Task: estimate the r²SCAN result for Rb2Pu2O7 (Imma).
Answer: net spin magnetisation including spin-orbit coupling 2.88 μB per formula unit

Q: What does r2SCAN+rVV10 give for YMgBi2 (P4/nmm)?
A: The net spin magnetisation including spin-orbit coupling is 0.48 μB per formula unit.

Task: estimate the r2SCAN+rVV10 result for YZrSb (I4/mmm).
Answer: net spin magnetisation including spin-orbit coupling 0.20 μB per formula unit

Q: What does r2SCAN+U give for FrMn4O8 (C2/m)?
A: The net spin magnetisation including spin-orbit coupling is 1.00 μB per formula unit.

Q: What does r2SCAN+U give for PbFe3O(PO4)3 (P21/m)?
A: The net spin magnetisation including spin-orbit coupling is 5.00 μB per formula unit.